With DFT (r2SCAN), we obtain for Zr4NbGa3 [I4/mcm] a Zr-4d N(E$_{F}$) per eV per Zr atom of 0.84, a Nb-4d N(E$_{F}$) per eV per Nb atom of 0.68, a Ga-4s N(E$_{F}$) per eV per Ga atom of 0.015 and a Ga-4p N(E$_{F}$) per eV per Ga atom of 0.24. Calculations on CuSe [F$\bar{4}$3m] with DFT (r2SCAN) yield an ε$_{1}$ at 633 nm of -5.7 and an imaginary part of the relative permittivity at 633 nm of 1.3. With r2SCAN+rVV10, we obtain for PtSrBa [C2/m] a V/N of 41 Å^3/atom. Calculations on Sr$_{3}$GeO$_{5}$ [P$\bar{4}$3m] (at 5 GPa) with r2SCAN+D3(BJ) yield a calculated band-gap energy of 3.0 eV. With DFT (r2SCAN), we obtain for Cs2Pb(NO3)2Cl2 [#141] a nitrogen 2p occupation number per atom of 1.8, a mean energy of the filled nitrogen 2p states measured from the valence band edge of -8.42 eV, a chlorine 3p occupation number per atom of 5.6, a mean energy of the filled chlorine 3p states measured from the valence band edge of -2.01 eV, an oxygen 2p occupation number per atom of 4.5 and a mean energy of the filled oxygen 2p states measured from the valence band edge of -3.82 eV. With DFT (LDA), we obtain for rhombohedral KNbO3 [R3m] (+4.5% uniaxial strain along [11-20], other dimensions held) (remark: doubtful) a strain energy of 17.80 meV atom⁻¹ and a uniaxial normal stress (compression negative) of 10.16 GPa. Calculations on Sn$_{2}$Au$_{2}$Ba [I4/mmm] (+4.5% shear strain between [110] and [001]) with DFT (r2SCAN) yield an avg. NN distance r$_{NN}$ of 2.959 Å, a distance from tin to the closest atom in its first coordination shell of 2.803 Å and a d$_{max}$ from Sn to its first coordination shell of 2.846 Å. With DFT (r2SCAN), we obtain for Ir4Sn3Si [Pm] a D(E$_{F}$) with spin-orbit interaction of 0.39 per eV per atom. Calculations on NbO$_{2}$ [P2/c] with r2SCAN + SOC (remark: The undoped crystal's own electrons and holes change the coefficient by 10 μV/K or more up to 10²¹ per cm³ at 300 K, up to 10²¹ at 600 K and up to 10²¹ at 900 K, and the second set's often at heavier doping and lower temperature too. Those values, of which some even have their sign reversed, hang on the overlap, and on giving electrons and holes the same relaxation time. r2SCAN can close a real gap) yield an intrinsic charge-carrier density (n$_{i}$, 300 K) of 8.9e+20 per cm³, an intrinsic charge-carrier density (n$_{i}$, 600 K) of 1.1e+21 per cm³ and an intrinsic charge-carrier density (n$_{i}$, 900 K) of 1.4e+21 per cm³. With DFT (r2SCAN), we obtain for AlBaF$_{5}$ [P2$_{1}$/c] a stiffness matrix element C$_{46}$ of -4.3 GPa. Calculations on ScZrV2O6 [P1] with r2SCAN+U yield a stiffness matrix element C$_{24}$ of 7.0 GPa, a stiffness matrix element C$_{25}$ of -3.6 GPa, a stiffness matrix element C$_{26}$ of -0.4 GPa, a stiffness matrix element C$_{34}$ of -5.4 GPa, a stiffness matrix element C$_{35}$ of -2.4 GPa and a stiffness matrix element C$_{36}$ of 0.4 GPa. Calculations on Al$_{5}$Co$_{2}$ [P6$_{3}$/mmc] with DFT (r2SCAN) yield a σ$_{abs}$/V for a small spherical nanoparticle in water at λ = 400–700 nm of 11 μm²/μm³ and a σ$_{abs}$/V for a small spherical nanoparticle in water at λ = 700–1350 nm of 4.3 μm²/μm³.